DFT results

r2SCAN meta-GGA predicts that the (101) facet of CaFe$_2$Si$_2$ in I4/mmm (terminated by half a layer of Ca over Fe) has a half the trace of the surface stress tensor (tensile positive) of -0.4 N/m.